DFT results

compound & symmetry & system & theory & maximum distance from Se to its first-shell neighbors [Å] & relative change in the (001) interplanar spacing [%] \\
\hline
monoclinic ordered Cd₀.₂Zn₀.₈Se₀.₆Te₀.₄ & Cm, no. 8 & (001) in-plane biaxial strain of +1.6% & HSE06 & 2.649 & -1.574 \\
orthorhombic Ge1 Li2 Se3 & Imm2, no. 44 & (001) in-plane biaxial strain of -1% & HSE06 & 2.637 & 1.094 \\